{"compound": "SrGd2O4", "space_group": "Pnma", "method": "r2SCAN", "total magnetic moment [μB per formula unit]": 0.00}
{"compound": "CrMnAg2F7", "space_group": "Imma, No. 74", "method": "PBE+U", "remark": "another spin order may be lower", "total magnetic moment [μB per formula unit]": 8.00}
{"compound": "AlBO3 (aluminium orthoborate)", "space_group": "P21/c, No. 14", "method": "r2SCAN0", "total magnetic moment [μB per formula unit]": 0.00}
{"compound": "AgCuSbO4", "space_group": "Imma", "method": "r2SCAN", "total magnetic moment [μB per formula unit]": 1.00}
{"compound": "NiNa4Sb2O8", "space_group": "P21/c, No. 14", "method": "r2SCAN+U", "remark": "the magnetic order is undecided", "total magnetic moment [μB per formula unit]": 2.00}
{"compound": "Nb2CrCN2", "space_group": "Imm2, No. 44", "method": "LDA", "remark": "another spin order may be lower", "total magnetic moment [μB per formula unit]": 2.05}
{"compound": "BiNb2Ta", "space_group": "P4/nmm, No. 129", "method": "r2SCAN", "total magnetic moment [μB per formula unit]": 0.00}
{"compound": "InMg2CuS4", "space_group": "Pmn21, No. 31", "method": "HSE06", "total magnetic moment [μB per formula unit]": 0.00}
{"compound": "Sc2NiSe5", "space_group": "P21/m, No. 11", "method": "r2SCAN+rVV10", "total magnetic moment [μB per formula unit]": 0.00}
{"compound": "NaRbB2O4", "space_group": "P21/m, No. 11", "method": "r2SCAN+rVV10", "total magnetic moment [μB per formula unit]": 0.00}
{"compound": "nitratine (nitrate of soda)", "method": "r2SCAN", "total magnetic moment [μB per formula unit]": 0.00}
{"compound": "half-Heusler TiIrSb", "space_group": "F-43m", "method": "r2SCAN", "total magnetic moment [μB per formula unit]": 0.00}
{"compound": "Ga8Ba8O19", "space_group": "C2/m, No. 12", "method": "HSE06", "total magnetic moment [μB per formula unit]": 0.00}
{"compound": "Au4CsSb2", "space_group": "Pbam, No. 55", "method": "r2SCAN+rVV10", "total magnetic moment [μB per formula unit]": 0.00}
{"compound": "GaIr3Zr3Si2", "space_group": "P-62m, No. 189", "method": "PBEsol", "total magnetic moment [μB per formula unit]": 0.00}
{"compound": "ZnBeTe2", "space_group": "Pmc21", "method": "HSE06", "total magnetic moment [μB per formula unit]": 0.00}
{"compound": "WNi2Te2", "space_group": "Pnma, No. 62", "method": "r2SCAN", "total magnetic moment [μB per formula unit]": 0.00}
{"compound": "IrLi2N", "space_group": "P-3m1, No. 164", "method": "r2SCAN", "total magnetic moment [μB per formula unit]": 0.00}
{"compound": "V2MnMg7O10", "space_group": "C2/m, No. 12", "method": "r2SCAN+U", "total magnetic moment [μB per formula unit]": 0.00}
{"compound": "SnTi2O5", "space_group": "Cmcm, No. 63", "method": "r2SCAN", "total magnetic moment [μB per formula unit]": 0.00}
{"compound": "FeMn2Cl6", "space_group": "P-31m, No. 162", "method": "r2SCAN+U", "remark": "the magnetic order is undecided", "total magnetic moment [μB per formula unit]": 14.00}
{"compound": "Mn4Pb2O9F2", "space_group": "C2/m", "method": "r2SCAN", "remark": "another spin order may be lower", "total magnetic moment [μB per formula unit]": 12.00}
{"compound": "orthorhombic Sr2Si", "space_group": "Pnma", "method": "r2SCAN", "total magnetic moment [μB per formula unit]": 0.00}
{"compound": "Ta3SiTe6", "space_group": "Pnma, No. 62", "method": "r2SCAN+rVV10", "total magnetic moment [μB per formula unit]": 0.00}